Calculated properties

We ran r²SCAN on GaLa₂Rh₂ [Cmce, No. 64] and found that its resistivity rise at 300 K is 0.34 % per K, its resistivity at 77 K is 36 μΩ cm, its resistivity of 8nm wire along best of three axes at 300 K is 150 μΩ cm, its current weighted mean free path at 300 K is 1.3 nm, its Drude lifetime at 300 K is 2.9 fs and its electronic thermal conductivity by Wiedemann Franz at 300 K is 4.6 W/(m K).
We ran r²SCAN on B₄Co₂Mo [Immm, No. 71] and found that its resistivity rise at 300 K is 0.45 % per K, its resistivity at 77 K is 0.82 μΩ cm, its resistivity of 8nm wire along best of three axes at 300 K is 20 μΩ cm, its current weighted mean free path at 300 K is 15 nm, its Drude lifetime at 300 K is 28 fs and its electronic thermal conductivity by Wiedemann Franz at 300 K is 65 W/(m K).
When AgCa₃Cu [P2₁/m, No. 11] is calculated with r²SCAN, the resistivity rise at 300 K is 0.35 % per K, the resistivity at 77 K is 4.4 μΩ cm, the resistivity of 8nm wire along best of three axes at 300 K is 31 μΩ cm, the current weighted mean free path at 300 K is 9.5 nm, the Drude lifetime at 300 K is 18 fs and the electronic thermal conductivity by Wiedemann Franz at 300 K is 34 W/(m K).
When Cu₂ZnZr₃ [Fd3̄m, No. 227] is calculated with r²SCAN, the resistivity rise at 300 K is 0.35 % per K, the resistivity at 77 K is 49 μΩ cm, the resistivity of 8nm wire along best of three axes at 300 K is 260 μΩ cm, the current weighted mean free path at 300 K is 0.88 nm, the Drude lifetime at 300 K is 3.6 fs and the electronic thermal conductivity by Wiedemann Franz at 300 K is 3.0 W/(m K).
When Ge₃RhSr [I4mm, No. 107] is calculated with r²SCAN, the resistivity rise at 300 K is 0.36 % per K, the resistivity at 77 K is 4.8 μΩ cm, the resistivity of 8nm wire along best of three axes at 300 K is 38 μΩ cm, the current weighted mean free path at 300 K is 7.6 nm, the Drude lifetime at 300 K is 9.9 fs and the electronic thermal conductivity by Wiedemann Franz at 300 K is 26 W/(m K).
When ordered LaCuGe₀.₅Si₀.₅ [P6̄m2, No. 187] is calculated with r²SCAN, the resistivity rise at 300 K is 0.36 % per K, the resistivity at 77 K is 9.8 μΩ cm, the resistivity of 8nm wire along best of three axes at 300 K is 81 μΩ cm, the current weighted mean free path at 300 K is 11 nm, the Drude lifetime at 300 K is 20 fs and the electronic thermal conductivity by Wiedemann Franz at 300 K is 13 W/(m K).
When CsCl-type AgLi [Pm3̄m, No. 221] is calculated with r²SCAN, the resistivity rise at 300 K is 0.36 % per K, the resistivity at 77 K is 1.5 μΩ cm, the resistivity of 8nm wire along best of three axes at 300 K is 17 μΩ cm, the current weighted mean free path at 300 K is 14 nm, the Drude lifetime at 300 K is 11 fs and the electronic thermal conductivity by Wiedemann Franz at 300 K is 96 W/(m K).
When InPd₂Tm [Fm3̄m, No. 225] is calculated with r²SCAN, the resistivity rise at 300 K is 0.34 % per K, the resistivity at 77 K is 3.8 μΩ cm, the resistivity of 8nm wire along best of three axes at 300 K is 27 μΩ cm, the current weighted mean free path at 300 K is 6.5 nm, the Drude lifetime at 300 K is 7.5 fs and the electronic thermal conductivity by Wiedemann Franz at 300 K is 43 W/(m K).
We ran r²SCAN on BaP₂Ru₂ [I4/mmm, No. 139] and found that its resistivity rise at 300 K is 0.39 % per K, its resistivity at 77 K is 2.9 μΩ cm, its resistivity of 8nm wire along best of three axes at 300 K is 40 μΩ cm, its current weighted mean free path at 300 K is 12 nm, its Drude lifetime at 300 K is 21 fs and its electronic thermal conductivity by Wiedemann Franz at 300 K is 35 W/(m K).
We ran r²SCAN on Ni₃Sn [P6₃/mmc, No. 194] and found that its resistivity rise at 300 K is 0.37 % per K, its resistivity at 77 K is 1.7 μΩ cm, its resistivity of 8nm wire along best of three axes at 300 K is 14 μΩ cm, its current weighted mean free path at 300 K is 12 nm, its Drude lifetime at 300 K is 26 fs and its electronic thermal conductivity by Wiedemann Franz at 300 K is 64 W/(m K).